CdAg [R3̄m, no. 166]; DFT (PBEsol); ρλ product along [001] 9.255 10⁻¹⁶ Ω m²
LaAu₂ZnGe₂ [P3̄m1, no. 164]; r2SCAN meta-GGA; ρλ product along [001] 14.59 10⁻¹⁶ Ω m²
Sr₂PtAuN [P4/mmm, no. 123]; r2SCAN meta-GGA; ρλ product along [001] 9.260 10⁻¹⁶ Ω m²
Lu₂Ni₂GeSi [P6̄m2, no. 187], at the lattice parameters of La₂Ni₂GeSi; DFT (PBEsol); ρλ product along [001] 20.73 10⁻¹⁶ Ω m²